Simulation summary

rock-salt CaO, [111] axis strained uniaxially by +0.8%
functional: PBE0@PBE
calculated VBM–CBM gap: 6.35 eV
expt.: unstrained CaO (NaCl type, Fm-3m): band gap = 7.0 eV (approximate value)

CaB6 (space group Pm-3m), keeping the YB6 lattice
functional: PBE
calculated VBM–CBM gap: 0.00 eV
expt.: unstrained CaB6 (Pm-3m): band gap = 1.0 eV

Sn2SiGeC4 (space group P-4m2), 1 + 1 superlattice
functional: PBEsol
calculated VBM–CBM gap: 1.14 eV

LiIrS2 (space group R-3m)
functional: r2SCAN+rVV10
calculated VBM–CBM gap: 1.28 eV

TiMo2Al (space group P42/mmc)
functional: r2SCAN
calculated VBM–CBM gap: 0.00 eV

LuBiF6 (space group P312)
functional: HSE06
calculated VBM–CBM gap: 6.55 eV

Pt2Al3 (space group P-3m1)
functional: PW91
calculated VBM–CBM gap: 0.00 eV

LaB6 (space group Pm-3m), +3% uniaxial strain along [001], other dimensions held
functional: PBE
calculated VBM–CBM gap: 0.00 eV